Computed values

With Tersoff (force field), we obtain for β-BeO (uniaxial strain ε = -1% along [110]) a minimum optical phonon frequency ω<sub>min</sub> at the Γ point (imaginary modes negative) of 201.9 1/cm.

Calculations on ordered Mg<sub>0.5</sub>Cd<sub>0.5</sub>Se (Pmn2<sub>1</sub>) with DFT (PBEsol) yield a minimum optical phonon frequency ω<sub>min</sub> at the Γ point (imaginary modes negative) of 41.98 1/cm.

With r2SCAN meta-GGA, we obtain for ScAgSe<sub>2</sub> (R3m) (uniaxial strain ε = -1.5% along [0001]) a minimum optical phonon frequency ω<sub>min</sub> at the Γ point (imaginary modes negative) of 47.50 1/cm, a mean clamped-ion dielectric constant of 8.417 and a long-wavelength index of refraction (isotropic average) of 2.901.

With DFT (PBEsol), we obtain for Sn4SSe2Te (P2/m) a minimum optical phonon frequency ω<sub>min</sub> at the Γ point (imaginary modes negative) of -57.01 1/cm.

Calculations on Sc3NiCu2 (Cmmm) with HSE06 hybrid DFT yield a minimum optical phonon frequency ω<sub>min</sub> at the Γ point (imaginary modes negative) of 53.65 1/cm.

Calculations on wurtzite ZnO (uniaxial strain ε = +1% along [1-100]) with rigid-ion Morse (force field) yield a minimum optical phonon frequency ω<sub>min</sub> at the Γ point (imaginary modes negative) of 111.3 1/cm.

With r2SCAN+D3(BJ)-ATM, we obtain for ordered KSe<sub>0.5</sub>S<sub>0.5</sub> (P6<sub>3</sub>mc) (+4.5% (0001) biaxial strain) a minimum optical phonon frequency ω<sub>min</sub> at the Γ point (imaginary modes negative) of 41.59 1/cm, a mean clamped-ion dielectric constant of 3.417 and a long-wavelength index of refraction (isotropic average) of 1.849.

Calculations on Ti<sub>4</sub>Zn (I4/mmm) (-2.4% (100) biaxial strain) with DFT (PBEsol) yield a minimum optical phonon frequency ω<sub>min</sub> at the Γ point (imaginary modes negative) of 105.7 1/cm.

Calculations on NiPtAl<sub>2</sub> (P4/mmm) (at the lattice parameters of RuPtAl<sub>2</sub>) with optPBE-vdW yield a minimum optical phonon frequency ω<sub>min</sub> at the Γ point (imaginary modes negative) of 80.98 1/cm.

With r2SCAN meta-GGA, we obtain for Na<sub>2</sub>SiSO<sub>6</sub> (R3) a minimum optical phonon frequency ω<sub>min</sub> at the Γ point (imaginary modes negative) of 213.3 1/cm, a mean clamped-ion dielectric constant of 2.836, a long-wavelength index of refraction (isotropic average) of 1.684 and an extraordinary minus ordinary refractive index of -0.135.

With MACE-MPA-0 (machine-learned potential), we obtain for V2ZrN (Cmmm) a minimum optical phonon frequency ω<sub>min</sub> at the Γ point (imaginary modes negative) of 133.7 1/cm.

Calculations on TaGa<sub>2</sub>Al (I4/mmm) with DFT (PBEsol) yield a minimum optical phonon frequency ω<sub>min</sub> at the Γ point (imaginary modes negative) of 118.4 1/cm, an ab-plane electron-phonon resistivity at 300 K of 42.28 uOhm cm, a c-axis ρ<sub>e</sub>-ph at 300 K of 19.23 uOhm cm, an electron-phonon coupling strength λ of 0.140 and a mean free path l<sub>e</sub> of conduction electrons at 300 K of 13.77 nm.